When orthorhombic Hf2Ti4In2C (hafnium titanium indium carbide) (No. 71) is calculated with r²SCAN, the principal component of the electric field gradient at the carbon site is -0.54 ×10²¹ V/m² and the EFG asymmetry parameter η at the C site is 0.98.